DFT results

orthorhombic Au$_{2}$LaSr [Amm2]
functional: r2SCAN
average Sr Bader charge: 1.35 e
average La Bader charge: 1.48 e
average Au Bader charge: -1.42 e

triclinic CuK$_{3}$O$_{3}$ [P$\bar{1}$]
functional: r2SCAN
average K Bader charge: 0.81 e
average Cu Bader charge: 1.13 e
average O Bader charge: -1.18 e

Dy2Re3Si5 [P4/mnc]
functional: r2SCAN
average Dy Bader charge: 1.58 e
average Re Bader charge: -0.82 e
average Si Bader charge: -0.14 e

monoclinic GaNiLa [C2/m]
functional: r2SCAN
average La Bader charge: 1.31 e
average Ni Bader charge: -0.76 e
average Ga Bader charge: -0.55 e

Y2Ir3Ge4 [Cmce]
functional: r2SCAN
average Y Bader charge: 1.71 e
average Ir Bader charge: -1.08 e
average Ge Bader charge: -0.04 e

cubic PtRhTiMg [F$\bar{4}$3m]
functional: r2SCAN
average Mg Bader charge: 1.61 e
average Ti Bader charge: 1.57 e
average Rh Bader charge: -1.26 e
average Pt Bader charge: -1.92 e

monoclinic CsSeO$_{2}$F [P2$_{1}$/m]
functional: r2SCAN+rVV10
average Cs Bader charge: 0.91 e
average Se Bader charge: 2.06 e
average O Bader charge: -1.14 e
average F Bader charge: -0.70 e

monoclinic GaBa$_{2}$GeP [P2$_{1}$/m]
functional: r2SCAN+rVV10
average Ba Bader charge: 1.30 e
average Ga Bader charge: 0.07 e
average Ge Bader charge: -1.17 e
average P Bader charge: -1.51 e

rhombohedral Co$_{2}$FeHf [R$\bar{3}$m]
functional: r2SCAN
average Hf Bader charge: 1.50 e
average Fe Bader charge: -0.21 e
average Co Bader charge: -0.64 e

cubic EuLiFr$_{2}$Br$_{6}$ [Fm$\bar{3}$m]
functional: r2SCAN+rVV10
average Fr Bader charge: 0.87 e
average Li Bader charge: 0.91 e
average Eu Bader charge: 1.85 e
average Br Bader charge: -0.75 e

orthorhombic IrHfGe [Pnma]
functional: r2SCAN
average Hf Bader charge: 1.73 e
average Ir Bader charge: -1.41 e
average Ge Bader charge: -0.32 e

monoclinic Au$_{2}$Ba$_{2}$Sb [C2/m]
functional: r2SCAN+rVV10
average Ba Bader charge: 1.31 e
average Au Bader charge: -0.92 e
average Sb Bader charge: -0.77 e

rhombohedral Be$_{3}$Ta [R$\bar{3}$m]
functional: r2SCAN
average Ta Bader charge: 0.25 e
average Be Bader charge: -0.08 e

cubic BiSnRh [F$\bar{4}$3m]
functional: r2SCAN
average Rh Bader charge: -0.77 e
average Sn Bader charge: 0.46 e
average Bi Bader charge: 0.31 e

monoclinic Tl$_{2}$K$_{2}$S$_{3}$ [C2/m]
functional: r2SCAN+rVV10
average K Bader charge: 0.82 e
average Tl Bader charge: 0.64 e
average S Bader charge: -0.97 e

tetragonal CuZr$_{4}$Si [P4/mcc]
functional: r2SCAN
average Zr Bader charge: 0.75 e
average Cu Bader charge: -1.36 e
average Si Bader charge: -1.66 e

orthorhombic Cu$_{3}$Pt$_{3}$Ni$_{2}$ [Immm]
functional: r2SCAN
average Ni Bader charge: 0.26 e
average Pt Bader charge: -0.50 e
average Cu Bader charge: 0.33 e

monoclinic Au$_{9}$Hf [C2/m]
functional: r2SCAN
average Hf Bader charge: 1.96 e
average Au Bader charge: -0.22 e

Ca3Ga11 [Immm]
functional: r2SCAN
average Ca Bader charge: 1.36 e
average Ga Bader charge: -0.37 e

monoclinic Zn$_{7}$Au$_{4}$Sr$_{3}$ [C2/m]
functional: r2SCAN
average Sr Bader charge: 1.40 e
average Au Bader charge: -1.15 e
average Zn Bader charge: 0.05 e

triclinic C$_{18}$H$_{26}$N$_{4}$O$_{10}$S$_{2}$ [P$\bar{1}$]
functional: r2SCAN+rVV10
average C Bader charge: 0.20 e
average H Bader charge: 0.29 e
average O Bader charge: -1.37 e
average N Bader charge: -1.33 e
average S Bader charge: 4.05 e

orthorhombic WTi [Pbcm]
functional: r2SCAN
average Ti Bader charge: 0.87 e
average W Bader charge: -0.87 e

TaMnRuAl [P4mm]
functional: r2SCAN
average Ta Bader charge: 0.91 e
average Mn Bader charge: -0.48 e
average Ru Bader charge: -1.79 e
average Al Bader charge: 1.36 e

α-CdCs$_{2}$I$_{4}$ [P2$_{1}$/m]
functional: r2SCAN+rVV10
average Cs Bader charge: 0.83 e
average Cd Bader charge: 0.78 e
average I Bader charge: -0.61 e